When MgMnO6Tl2 (space group No. 148) is calculated with r2SCAN meta-GGA, the mass density is 8.68 g/cm³, the energy above the convex hull of competing phases is 36 meV/atom and the crystal binding energy relative to isolated atoms is 4.20 eV/atom.
We ran DFT (PBE) on Be2CuPt (space group No. 225) and found that its mass density is 10.66 g/cm³, its energy above the convex hull of competing phases is -9 meV/atom, its crystal binding energy relative to isolated atoms is 4.59 eV/atom and its DOS(E_F) is 0.31 per eV per atom.
We ran r2SCAN+rVV10 on Li2V4O11 (space group C2/m) and found that its mass density is 3.49 g/cm³ and its crystal binding energy relative to isolated atoms is 5.71 eV/atom.
When BrCdI (space group No. 59) is calculated with r2SCAN+D4, the mass density is 4.75 g/cm³ and the energy above the convex hull of competing phases is 48 meV/atom.